Calculated properties

formula & symmetry & case & theory & remark & result \\
\hline
Ir₂La₆PtRh & R3 & - & r²SCAN & - & rhodium electric field gradient (Vzz) -4.12 ×10²¹ V/m²; ηQ(Rh) 0.00 \\
strontium orthoborate(10-11) slab & R-3c & O-terminated, with SrBO beneath & r²SCAN & - & filled surface-state level above Ev 0.10 eV; unoccupied surface-state depth (Ec − Ess) 1.84 eV; half the trace of the surface stress tensor (tensile positive) -0.4 N/m \\
Fe in contact with GaP(110) & - & - & r²SCAN with HSE06 band edges & this method failed a lab check: a barrier's change between two contacts on one III–V crystal; this method failed a lab check: a barrier's change between two nitrides or other such compounds on Si or Ge & Schottky barrier to the conduction band 1.09 eV; Schottky barrier to the valence band 1.14 eV \\
Pd₁₃S₂ & P-1 & - & r²SCAN & - & elastic stiffness constant C45 -5.7 GPa; elastic stiffness constant C46 0.8 GPa; elastic stiffness constant C56 -1.3 GPa \\